Simulation summary

intermetallic ScHf4Ti (space group C2) was studied in r2SCAN, where its calculated Eg equals 0.00 eV.

intermetallic Ti2FePt9 (space group P4/mmm) was studied in PET-OMat-S (machine-learned potential) (remark: not the ground state), where its bulk modulus K equals 219 GPa.

GaNpCl4 (gallium neptunium chloride) (space group R-3m) was studied in r2SCAN+rVV10 shifted to the HSE06 gap, where its static refractive index n(0) equals 1.92, its electronic part of the relative permittivity (εel) equals 3.71, its refractive index at 589 nm equals 1.97, its long-wavelength refractive-index anisotropy equals 0.026, its birefringence Δn at 589 nm equals 0.027 and its Abbe number equals 28.

YBi15O24 (yttrium bismuth oxide) (space group Pm) was studied in HSE06, where its electron complexity factor (HSE06) equals 1, its HSE06 electron effective mass along the lightest direction equals 0.33 m_0, its HSE06 electron effective mass along the heaviest direction equals 0.45 m_0, its min[E_CB2(k) − E_CB1(k)] for k near the CBM (HSE06) equals 0.48 eV, its assured n-type complexity factor calculated with the HSE06 hybrid functional equals 1 and its assured electron DOS mass mde calculated with the HSE06 hybrid functional equals 0.37 m_0.

Within r2SCAN+rVV10, tetragonal InGaP2(100) [zincblende (110)] deposited on tetragonal AlGaAs2(112) [zincblende (110)], fit 4 (remark: not checked against measurements) is found to have a ΔEv (InGaP2 relative to AlGaAs2) of -0.07 eV and a ΔEc (InGaP2 relative to AlGaAs2) of -0.06 eV.

Within r2SCAN, Fe3IrSi4 (iron iridium silicide) (space group R3) (remark: the magnetic order is undecided) is found to have a magnetization M of 0.00 μ_B/atom.

tetragonal MgF2(100) deposited on bixbyite Gd2O3(110) was studied in r2SCAN+rVV10 with HSE06 band edges (remark: 4f levels left out), where its ΔEv (MgF2 relative to Gd2O3) equals -3.67 eV and its ΔEc (MgF2 relative to Gd2O3) equals 0.57 eV.

Within HSE12s, SrGeNb2O8 (space group C2/m) is found to have a volume of 15.1 A^3/atom.